First-principles data

Na2PtH6 (Fm-3m) was studied in r²SCAN, where its volume of the conventional unit cell equals 380.8 Å³ and its number of formula units Z equals 4.
orthorhombic CrKCl3 (Ibam) was studied in r²SCAN+U, where its unit cell volume (Z = 4) equals 491.4 Å³.
Within r²SCAN+U, Li3Ni5FeO9 (C2/m) is found to have a volume of the conventional unit cell (72 atoms) of 629.3 Å³.
Within r²SCAN, tetragonal AlCuAu2 (I-4m2) is found to have a volume of the conventional unit cell of 121.2 Å³, a number of atoms in the cell of 8 and a volume per atom of 15.15 Å³.
Within r²SCAN+rVV10, trigonal Te4S (P3221) is found to have a unit cell volume (Z = 3) of 480.0 Å³.
Within r²SCAN+rVV10, cubic PdSrH6 (F-43m) is found to have a cell volume V (32 atoms) of 409.9 Å³ and a volume per atom of 12.81 Å³.
orthorhombic Co2Ca2SiN (Immm) was studied in MACE-MPA-0 (machine-learned potential), where its cell volume V (Z = 2) equals 195.1 Å³.
tetragonal Al3AgAs2Te2 (P-4m2) was studied in PBEsol, where its volume of the unit cell (8 atoms) equals 209.6 Å³.
Within HISS, HfRh2Zn (Fm-3m) is found to have a unit-cell volume (16 atoms) of 239.7 Å³.
monoclinic Pb2SnCd3Na3K3S12 (C2) was studied in r²SCAN, where its cell volume V equals 1308 Å³, its number of formula units Z equals 2 and its volume per atom equals 27.24 Å³.
tetragonal Mo3TaTi2 (P4mm) was studied in EAM (force field), where its unit cell volume (Z = 1) equals 98.85 Å³.
orthorhombic AlCu3Ag4 (Pmm2) was studied in r²SCAN, where its unit-cell volume (Z = 1) equals 119.1 Å³.